Calculated properties

Task: estimate the PET-OMat-S (machine-learned potential) result for TaMo2Si3C6 (P3m1).
Answer: lowest optical-branch frequency at the BZ center (negative for an imaginary mode) 54.72 1/cm

Q: What does MACE-MPA-0 (machine-learned potential) give for YDS (Fd-3m, #227)?
A: The lowest optical-branch frequency at the BZ center (negative for an imaginary mode) is 71.81 1/cm.